First-principles data

BiSr2SbO6 (R-3, #148) | PET-MAD-S 1.6 (machine-learned potential) | unit cell volume (hexagonal axes): 445.0 Å³ | number of formula units Z: 3
GaVMn2 (Fm-3m, #225) | r²SCAN | volume of the conventional unit cell: 221.6 Å³ | number of formula units Z: 4 | volume per atom: 13.85 Å³
LaCBr (C2/m, #12) | r2SCAN+rVV10 | unit cell volume: 302.3 Å³ | number of atoms in the cell: 12
SnRbCl2I (P-1, #2) | HSE | conventional cell volume: 390.9 Å³ | number of formula units Z: 2
Al3MgCa2 (R-3m, #166) | BLYP | unit-cell volume (hexagonal axes, Z = 3): 425.3 Å³
MgLi2O2 (P-3m1, #164) | r²SCAN | conventional cell volume (Z = 1): 42.10 Å³ | volume per atom: 8.420 Å³
SnGeSi2O8 (Pmmm, #47) | MACE-MPA-0 (machine-learned potential) | cell volume: 115.0 Å³ | number of formula units Z: 1
Sr7Cu16VSi8Se32 (P1) | r2SCANh | unit cell volume: 1495 Å³ | number of formula units Z: 1
TiNb2SiC4 (P3m1, #156) | OFR2 | unit cell volume: 102.9 Å³ | number of formula units Z: 1
NiTiSb (P63mc, #186) | GGA-PBEsol | cell volume (Z = 2): 96.40 Å³ | volume per atom: 16.07 Å³
Cd2ZnS2Te (I-4m2) | GGA-PBEsol | unit cell volume (12 atoms): 305.7 Å³ | volume per atom: 25.47 Å³
Rb2NpBr4F2 (C2/m) | r2SCAN+rVV10 | cell volume V (18 atoms): 534.2 Å³
SmCuPb (P63mc) | r²SCAN | unit-cell volume (6 atoms): 139.7 Å³
Al2CdZr (P4/mmm, #123) | vdW-DF2 | conventional cell volume: 78.80 Å³ | number of atoms in the cell: 4
Cd2SeTe (P-4m2) | SCAN | volume of the conventional unit cell: 125.7 Å³ | number of formula units Z: 1
TcRhSi2 (Pmn21) | r²SCAN | conventional cell volume (8 atoms): 109.4 Å³
Mn7Ca8Si17O48 (P1, #1) | r2SCAN+U | cell volume (80 atoms): 937.6 Å³
K3SbSe3S (R3c, #161) | r2SCAN+rVV10 | conventional cell volume (hexagonal axes, 48 atoms): 1475 Å³
Ir2SrO6 (P-31m, #162) | r²SCAN | cell volume V (Z = 1): 126.8 Å³
alpha-IrV (Cmmm, #65) | PET-OMat-S (machine-learned potential) | unit-cell volume: 110.7 Å³ | number of atoms in the cell: 8
ZrSiC2 (P3m1, #156) | GGA-PBEsol | conventional cell volume: 52.56 Å³ | number of formula units Z: 1
Zn2HgMgTe4 (I-4, #82) | r2SCAN+rVV10 | conventional cell volume: 494.7 Å³ | number of atoms in the cell: 16
Ba2BiTaO6 (P4/mmm) | GGA-PBEsol | unit cell volume: 157.6 Å³ | number of atoms in the cell: 10 | volume per atom: 15.76 Å³
ZrCe3O8 (P4/mmm, #123) | MACE-MPA-0+D3(BJ) (machine-learned potential) | volume of the unit cell: 153.4 Å³ | number of atoms in the cell: 12 | volume per atom: 12.78 Å³